orthorhombic CuLa2Ca [Cmcm] by DFT (r2SCAN) -> ⟨V_Bader⟩(Ca) 18.9 Å³, ⟨V_Bader⟩(La) 36.2 Å³, ⟨V_Bader⟩(Cu) 33.8 Å³
Sc3CuSn3 [C2/m] by DFT (r2SCAN) -> ⟨V_Bader⟩(Sc) 13.0 Å³, ⟨V_Bader⟩(Cu) 18.3 Å³, ⟨V_Bader⟩(Sn) 31.7 Å³
rhombohedral ZrBi2SrO6 [R3] by DFT (r2SCAN) -> ⟨V_Bader⟩(Sr) 16.8 Å³, ⟨V_Bader⟩(Bi) 19.9 Å³, ⟨V_Bader⟩(Zr) 10.8 Å³, ⟨V_Bader⟩(O) 15.2 Å³
monoclinic AlPd6Sr2Si [C2/m] by DFT (r2SCAN) -> ⟨V_Bader⟩(Sr) 19.4 Å³, ⟨V_Bader⟩(Pd) 24.1 Å³, ⟨V_Bader⟩(Al) 8.8 Å³, ⟨V_Bader⟩(Si) 13.0 Å³
orthorhombic Zn5Au4La2 [Fmmm] by DFT (r2SCAN) -> ⟨V_Bader⟩(La) 22.9 Å³, ⟨V_Bader⟩(Au) 24.0 Å³, ⟨V_Bader⟩(Zn) 15.9 Å³
monoclinic Ag2La4C [C2/m] by DFT (r2SCAN) -> ⟨V_Bader⟩(La) 27.6 Å³, ⟨V_Bader⟩(Ag) 33.1 Å³, ⟨V_Bader⟩(C) 18.6 Å³
CaAu6Si2 [P4/mmm] by DFT (r2SCAN) -> ⟨V_Bader⟩(Ca) 13.3 Å³, ⟨V_Bader⟩(Au) 20.5 Å³, ⟨V_Bader⟩(Si) 14.4 Å³
monoclinic In3SiF7 [Cm] by r2SCAN+rVV10 -> ⟨V_Bader⟩(In) 27.6 Å³, ⟨V_Bader⟩(Si) 2.3 Å³, ⟨V_Bader⟩(F) 14.0 Å³
triclinic Pt2IrNi8 [P-1] by DFT (r2SCAN) -> ⟨V_Bader⟩(Ni) 10.3 Å³, ⟨V_Bader⟩(Ir) 15.9 Å³, ⟨V_Bader⟩(Pt) 16.4 Å³
rhombohedral Au12Cu6Pd [R-3] by DFT (r2SCAN) -> ⟨V_Bader⟩(Pd) 15.2 Å³, ⟨V_Bader⟩(Cu) 11.5 Å³, ⟨V_Bader⟩(Au) 17.7 Å³
zinc blende magnesium selenide [F-43m] by r2SCAN+rVV10 -> ⟨V_Bader⟩(Mg) 6.8 Å³, ⟨V_Bader⟩(Se) 45.3 Å³
tetragonal NiFeYGe2 [I-4m2] by DFT (r2SCAN) -> ⟨V_Bader⟩(Y) 15.4 Å³, ⟨V_Bader⟩(Fe) 13.5 Å³, ⟨V_Bader⟩(Ni) 14.3 Å³, ⟨V_Bader⟩(Ge) 19.2 Å³
orthorhombic In2Y [Imma] by DFT (r2SCAN) -> ⟨V_Bader⟩(Y) 18.8 Å³, ⟨V_Bader⟩(In) 29.0 Å³
rhombohedral In4LaCa3 [R-3m] by DFT (r2SCAN) -> ⟨V_Bader⟩(Ca) 15.7 Å³, ⟨V_Bader⟩(La) 26.3 Å³, ⟨V_Bader⟩(In) 39.9 Å³
AuTaS3 [Pnma] by DFT (r2SCAN) -> ⟨V_Bader⟩(Au) 22.0 Å³, ⟨V_Bader⟩(Ta) 12.0 Å³, ⟨V_Bader⟩(S) 24.6 Å³
Rb5LaMo4O16 [P2/m] by DFT (r2SCAN) -> ⟨V_Bader⟩(Rb) 25.1 Å³, ⟨V_Bader⟩(La) 19.8 Å³, ⟨V_Bader⟩(Mo) 11.0 Å³, ⟨V_Bader⟩(O) 17.9 Å³
rhombohedral UY3Li4S8 [R-3m] by DFT (r2SCAN) -> ⟨V_Bader⟩(Li) 4.0 Å³, ⟨V_Bader⟩(Y) 14.3 Å³, ⟨V_Bader⟩(U) 20.4 Å³, ⟨V_Bader⟩(S) 31.6 Å³
orthorhombic Ag5MgSr6 [Immm] by DFT (r2SCAN) -> ⟨V_Bader⟩(Sr) 22.2 Å³, ⟨V_Bader⟩(Mg) 34.9 Å³, ⟨V_Bader⟩(Ag) 40.0 Å³
Ca2AuSn3 [Fmmm] by DFT (r2SCAN) -> ⟨V_Bader⟩(Ca) 16.0 Å³, ⟨V_Bader⟩(Au) 33.0 Å³, ⟨V_Bader⟩(Sn) 34.3 Å³
monoclinic Cu4Mg3Y2 [C2/m] by DFT (r2SCAN) -> ⟨V_Bader⟩(Y) 17.8 Å³, ⟨V_Bader⟩(Mg) 8.1 Å³, ⟨V_Bader⟩(Cu) 28.1 Å³
triclinic Au7Pd4Zr [P-1] by DFT (r2SCAN) -> ⟨V_Bader⟩(Zr) 12.4 Å³, ⟨V_Bader⟩(Pd) 16.0 Å³, ⟨V_Bader⟩(Au) 17.9 Å³
tetragonal Ga2CuSe4 [I-42m] by DFT (r2SCAN) -> ⟨V_Bader⟩(Cu) 15.0 Å³, ⟨V_Bader⟩(Ga) 14.4 Å³, ⟨V_Bader⟩(Se) 29.9 Å³
monoclinic Dy4B6O15 [C2/c] by DFT (r2SCAN) -> ⟨V_Bader⟩(Dy) 13.1 Å³, ⟨V_Bader⟩(B) 1.2 Å³, ⟨V_Bader⟩(O) 11.8 Å³
monoclinic USc2Rb2Se6 [C2/m] by r2SCAN+rVV10 -> ⟨V_Bader⟩(Rb) 28.9 Å³, ⟨V_Bader⟩(Sc) 10.9 Å³, ⟨V_Bader⟩(U) 20.6 Å³, ⟨V_Bader⟩(Se) 37.0 Å³
Sc2RhAg [Fm-3m] by DFT (r2SCAN) -> ⟨V_Bader⟩(Sc) 11.0 Å³, ⟨V_Bader⟩(Rh) 27.0 Å³, ⟨V_Bader⟩(Ag) 23.4 Å³
Zn [R-3m] by DFT (r2SCAN) -> ⟨V_Bader⟩(Zn) 14.6 Å³
cubic ZnCuPdRh [F-43m] by DFT (r2SCAN) -> ⟨V_Bader⟩(Rh) 16.1 Å³, ⟨V_Bader⟩(Pd) 15.7 Å³, ⟨V_Bader⟩(Cu) 10.8 Å³, ⟨V_Bader⟩(Zn) 10.6 Å³
orthorhombic PtBa2Ge3 [Fmmm] by DFT (r2SCAN) -> ⟨V_Bader⟩(Ba) 27.7 Å³, ⟨V_Bader⟩(Pt) 30.0 Å³, ⟨V_Bader⟩(Ge) 25.9 Å³
tetragonal Bi8Pd3La4 [P-4m2] by r2SCAN+rVV10 -> ⟨V_Bader⟩(La) 23.4 Å³, ⟨V_Bader⟩(Pd) 20.9 Å³, ⟨V_Bader⟩(Bi) 33.9 Å³
monoclinic InAgCa4 [P21/m] by DFT (r2SCAN) -> ⟨V_Bader⟩(Ca) 18.3 Å³, ⟨V_Bader⟩(Ag) 52.4 Å³, ⟨V_Bader⟩(In) 63.3 Å³
tetragonal AuNi3La2Sb4 [P-4m2] by DFT (r2SCAN) -> ⟨V_Bader⟩(La) 22.6 Å³, ⟨V_Bader⟩(Ni) 15.6 Å³, ⟨V_Bader⟩(Au) 23.0 Å³, ⟨V_Bader⟩(Sb) 24.6 Å³
Zr9Re4P [P63/mmc] by DFT (r2SCAN) -> ⟨V_Bader⟩(Zr) 17.9 Å³, ⟨V_Bader⟩(Re) 23.4 Å³, ⟨V_Bader⟩(P) 24.0 Å³